{"compound": "Zr4RhGa", "space_group": "I422", "method": "r2SCAN", "colour CIELAB (L*)": 79, "colour CIELAB (a*)": 4, "colour CIELAB (b*)": 1, "colour CIELAB (C*)": 4}
{"compound": "WReIrB₆", "space_group": "Ama2", "method": "HSE06", "theoretical band gap [eV]": 0.00}
{"compound": "TlBa3I2", "space_group": "Immm", "method": "r2SCAN+rVV10", "states at the Fermi level per eV per atom of its element (Tl 6s)": 0.012, "states at the Fermi level per eV per atom of its element (Tl 6p)": 1.19, "states at the Fermi level per eV per atom of its element (Ba 5d)": 0.60, "states at the Fermi level per eV per atom of its element (I 5p)": 0.022}
{"compound": "NbSiC₂", "space_group": "P6₃mc", "method": "r2SCAN", "energy of formation [eV/atom]": 0.03}
{"compound": "glassy O-La-Si (18.2 at.% La and 18.2 at.% Si, balance O)", "system": "interstitial Al, mean over sites", "method": "HSE06", "remark": "this method failed its lab check; a learned potential made the glass", "transition level above valence band (+3/+2) [eV]": 4.38, "transition level below conduction band (+3/+2) [eV]": 1.45, "transition level above valence band (+2/+1) [eV]": 3.71, "transition level below conduction band (+2/+1) [eV]": 2.12, "transition level above valence band (+3/+1) [eV]": 4.05, "transition level below conduction band (+3/+1) [eV]": 1.79}
{"compound": "keatite SiO₂", "method": "r2SCAN", "nearest neighbours (Si–O) [Å]": 1.61}
{"compound": "Sc4Ru2RhGa", "space_group": "R-3m", "method": "r2SCAN", "electrons per atom (filled shells, Ga 4s)": 1.2, "band centre from the Fermi level (filled shells, Ga 4s) [eV]": -6.89, "electrons per atom (filled shells, Ga 4p)": 2.6, "band centre from the Fermi level (filled shells, Ga 4p) [eV]": -2.49}
{"compound": "C₁₂H₃₆AgBiI₁₂N₄", "space_group": "P1̄", "method": "r2SCAN shifted to the HSE06 gap+SOC", "theoretical onset above band gap [eV]": 0.01, "onset of direct absorption at 10 per μm [eV]": 2.41, "direct absorption at 589 nm [per μm]": 2.3, "efficiency of an ideal solar cell 0.5 μm thick by direct absorption [%]": 20.9}
{"compound": "Rh₆Al₂B", "space_group": "Fm3̄m", "method": "r2SCAN", "mean Bader basin volume (Rh) [Å³]": 16.8, "mean Bader basin volume (Al) [Å³]": 6.6, "mean Bader basin volume (B) [Å³]": 5.1}
{"compound": "NbAs₂", "space_group": "C2/m", "system": "electrons in the conduction band", "method": "r2SCAN+SOC", "remark": "The undoped crystal's own electrons and holes change the coefficient by 10 μV/K or more up to 10²⁰ per cm³ at 300 K, up to 10²⁰ at 600 K and up to 10²⁰ at 900 K, and the second set's often at heavier doping and lower temperature too. Those values, of which some even have their sign reversed, hang on the overlap, and on giving electrons and holes the same relaxation time. r2SCAN can close a real gap. HSE06 gives these bands no gap", "Seebeck coefficient at 900 K (doping 1e+18 per cm³) [μV/K]": -20, "Seebeck coefficient at 900 K (doping 1e+19 per cm³) [μV/K]": -21, "Seebeck coefficient at 900 K (doping 1e+20 per cm³) [μV/K]": -36, "Seebeck coefficient at 900 K (doping 1e+21 per cm³) [μV/K]": -68}
{"compound": "Sc₆Sn₂Ge", "space_group": "P6̄2m", "method": "r2SCAN", "mean field temperature [K]": 1080, "Curie Weiss temperature [K]": 1070, "magnon bandwidth [meV]": 938}
{"compound": "(101) ordered MgSiAs₀.₅P₁.₅ surface", "space_group": "C2", "method": "r2SCAN", "surface energy [J/m2]": 0.87}
{"compound": "Ca(SCN)₂·4H₂O", "space_group": "P3₂21", "method": "r2SCAN+rVV10", "rms displacement along one axis at 298 K (Ca) [Å]": 0.133, "rms displacement along one axis at 298 K (C) [Å]": 0.148, "rms displacement along one axis at 298 K (O) [Å]": 0.159, "rms displacement along one axis at 298 K (N) [Å]": 0.182, "rms displacement along one axis at 298 K (H) [Å]": 0.216, "rms displacement along one axis at 298 K (S) [Å]": 0.158}
{"compound": "Na3Cd2UO6", "space_group": "C2/m", "method": "r2SCAN+U", "nearest neighbours (U–O) [Å]": 2.17, "nearest neighbours (Cd–O) [Å]": 2.34, "nearest neighbours (Na–O) [Å]": 2.40}
{"compound": "Ni₅SnAs₂", "system": "(001)-oriented film, about 11 Å thick (on the ordered crystal's own axes), with Bi for the outermost As", "method": "r2SCAN", "density of states within about 0.2 eV of the Fermi level [states/eV per atom]": 0.573}
{"compound": "Be on CdS(0001)", "method": "r2SCAN with HSE06 band edges", "remark": "this method failed a lab check: a barrier's change between two contacts on one III–V crystal; this method failed a lab check: a barrier's change between two nitrides or other such compounds on Si or Ge", "electron barrier [eV]": -0.223, "hole barrier [eV]": 2.39}
{"compound": "BaAgRhF₆", "space_group": "P312", "system": "p-type transport", "method": "r2SCAN+SOC", "remark": "The holes are so heavy that they may hop rather than move in bands, which the calculation assumes", "Seebeck coefficient at 600 K (doping 1e+18 per cm³) [μV/K]": 858, "Seebeck coefficient at 600 K (doping 1e+19 per cm³) [μV/K]": 660, "Seebeck coefficient at 600 K (doping 1e+20 per cm³) [μV/K]": 461, "Seebeck coefficient at 600 K (doping 1e+21 per cm³) [μV/K]": 261}
{"compound": "BaTi₂F₁₀", "space_group": "C2/c", "method": "r2SCAN", "energy above hull [meV/atom]": 32, "cohesive energy [eV/atom]": 5.36, "density [g/cm³]": 3.95}
{"compound": "MoPtPdNi", "space_group": "P4mm", "method": "EAM (force field)", "remark": "doubtful: it relaxed to a cell whose proportions differ from the given one's by over 8%", "bulk modulus [GPa]": 162}
{"compound": "YNi₂Ge₂", "space_group": "I4/mmm", "method": "r2SCAN", "field gradient Vzz (Ge) [×10²¹ V/m²]": 7.72, "field gradient's asymmetry (Ge)": 0.00, "quadrupole coupling size (Ge) [MHz]": 36.6, "highest NQR line (Ge) [MHz]": 6.10}
{"compound": "film of monoclinic VS₄(010) on hexagonal BN(0001)", "method": "r2SCAN+rVV10", "work of separation [J/m²]": 0.24, "shortest distance across [Å]": 2.94, "interface dipole [eV]": 0.19}
{"compound": "ScPt₂", "space_group": "Pnma", "method": "r2SCAN", "states at the Fermi level per eV per atom of its element (Sc 3d)": 0.31, "states at the Fermi level per eV per atom of its element (Pt 5d)": 0.19}
{"compound": "RbTaN₂", "space_group": "I4̄2d", "method": "r2SCAN", "energy above hull [meV/atom]": 0.0, "cohesive energy [eV/atom]": 5.68, "density [g/cm³]": 6.22, "formation energy with spin-orbit coupling [eV/atom]": -1.103}
{"compound": "Sr₂Mn₃Bi₂O₂", "space_group": "I4/mmm", "system": "spins ferromagnetic", "method": "SOGGA11", "density of states within about 0.4 eV of the Fermi level [states/eV per atom]": 0.555, "spin polarisation near the Fermi level [%]": -7.78, "largest spin moment on one atom [μB]": 3.812}
{"compound": "glassy O-Ga (40 at.% Ga, balance O)", "system": "Au incorporated on the Ga site, mean over sites", "method": "HSE06", "remark": "this method failed its lab check; a learned potential made the glass", "transition level above valence band (0/-2) [eV]": 2.66, "transition level below conduction band (0/-2) [eV]": 1.09}
{"compound": "MgNi₃F₈", "space_group": "R3̄m", "method": "r2SCAN+U+rVV10", "magnetisation [T]": 0.52}
{"compound": "Ni₃B", "space_group": "R3̄c", "system": "on the lattice of Ni3C", "method": "PBEsol", "remark": "without LO-TO splitting", "top optical phonon [cm-1]": 717}
{"compound": "Ba₄B₂ON₄", "space_group": "Cmce", "system": "Be incorporated on the B sublattice", "method": "r2SCAN with HSE06 band edges", "remark": "further charges may be stable", "unpaired electrons (charge 0)": 1, "unpaired electrons (charge -1)": 0.00}
{"compound": "VPd₂Pt", "space_group": "P2₁/m", "method": "r2SCAN", "mean field temperature [K]": 370, "magnon bandwidth [meV]": 225}
{"compound": "Sr₂ZnMoN₄", "space_group": "Pmmn", "method": "r2SCAN", "energy above hull [meV/atom]": 21, "cohesive energy [eV/atom]": 4.58, "density [g/cm³]": 5.18}
{"compound": "LaBi₅O₉", "space_group": "Cm", "method": "r2SCAN+SOC", "remark": "The undoped crystal's own electrons and holes change the coefficient by 10 μV/K or more up to 10¹⁸ per cm³ at 900 K, and the second set's often at heavier doping and lower temperature too. Those values hang on the gap, and on giving electrons and holes the same relaxation time. r2SCAN usually makes a gap too narrow. HSE06 gives these bands a gap of 2.06 eV", "undoped Seebeck coefficient with scattering by density of states (900 K) [μV/K]": -750}
{"compound": "GaSiO₃", "space_group": "P3̄1m", "method": "r2SCAN+D4", "hole mass (harmonic mean over directions) [m_e]": 0.609}